Computed values

CaCoZnGa2 (space group P4/mmm) | r2SCAN | local magnetic moment on Ca: 0.10 μB | local magnetic moment on Co: 0.88 μB
EuScGe2O7 (space group C2) | r2SCAN | local magnetic moment on Eu: 5.93 μB
cubic Cs2NaGdI6 (space group Fm-3m, No. 225) | r2SCAN+rVV10 | local magnetic moment on Gd: 7.00 μB
monoclinic TiV3O8 (space group Cc, No. 9) | r2SCAN+U | local magnetic moment on Ti: 0.04 μB
CaLaGe (space group P-62m) | r2SCAN | local magnetic moment on Ca: 0.12 μB | local magnetic moment on La: 0.28 μB
tetragonal Y2Sc2Si2O (space group I4/mmm, No. 139) | r2SCAN | local magnetic moment on Y: 0.17 μB | local magnetic moment on Sc: 0.13 μB | local magnetic moment on Si: -0.04 μB
MgNiRhIn (space group F-43m) | r2SCAN | local magnetic moment on Ni: 0.21 μB | local magnetic moment on Rh: 0.09 μB
tetragonal Ce3Pu2O9 (space group I-4m2, No. 119) | r2SCAN+U | local magnetic moment on Pu: 4.02 μB
InCrBr2Cl (space group P4/mmm) | r2SCAN+U+rVV10 | local magnetic moment on Cr: 3.52 μB
Ca2ScWO6 (space group P21/c) | r2SCAN+U | local magnetic moment on W: 0.43 μB
tulameenite (FePt2Cu) | r2SCAN | local magnetic moment on Fe: 3.35 μB | local magnetic moment on Pt: 0.29 μB
tetragonal VCr4Al (space group P4/mmm, No. 123) | r2SCAN | local magnetic moment on V: 1.53 μB | local magnetic moment on Al: -0.07 μB
CeAsOSe2 (space group P21/m) | r2SCAN | local magnetic moment on Ce: 0.77 μB
rhombohedral Ag6HgF12 (space group R-3, No. 148) | r2SCAN | local magnetic moment on Ag: 0.40 μB | local magnetic moment on Hg: 0.05 μB
cubic Mn2GaSe4 (space group Fd-3m, No. 227) | r2SCAN | local magnetic moment on Mn: 4.19 μB | local magnetic moment on Ga: 0.06 μB
monoclinic Zr2Cr4Co3C3 (space group C2/c, No. 15) | r2SCAN | local magnetic moment on Zr: -0.12 μB